First-principles data

[GGA-PBE] FLi: highest zone-center phonon frequency with LO-TO splitting = 619 cm^-1, ω_LO(q → 0) = 619 cm^-1 [expt.: zone-centre LO phonon 660 cm⁻¹ (NaCl structure, 298 K, IR reflectivity analysis)]
[r²SCAN] Cs₂F₄Tl [I4/mmm, #139]: formation energy = -2.5 eV per atom
[HSE] Lu₂OS₂ [P2₁/c, #14], at 5 GPa: computed direct band gap = 3.788 eV
[r²SCAN] Al₁₁IrY [C2/m, #12]: elastic modulus c11 = 179 GPa, elastic modulus c12 = 67.3 GPa, elastic modulus c13 = 74.9 GPa, elastic modulus c22 = 191 GPa, elastic modulus c23 = 81.9 GPa, elastic modulus c33 = 125 GPa
[r2SCAN+rVV10] KH₇C₃O₃ [C2/m, #12]: bulk modulus K = 26 GPa
[r2SCAN+rVV10] C₁₂H₁₆F₆O₆ [P2₁2₁2, #18]: electron m* (∥ a) = 2.0 m_0
[r²SCAN] Zr2NbIn [P4/mmm]: R(450 nm) = 55 %, R(550 nm) = 55 %, R(633 nm) = 58 %, R(650 nm) = 58 %
[r2SCAN+rVV10 shifted to the HSE06 gap] Cs6O(AsO4)Br [F-43m]: direct-transition absorption onset at α = 10 × 10⁴ cm⁻¹ = 4.17 eV, α at 589 nm (direct transitions only) = 0.00 per μm, limiting efficiency of a 0.5-micrometre-thick solar cell based on the direct absorption spectrum = 1.7 %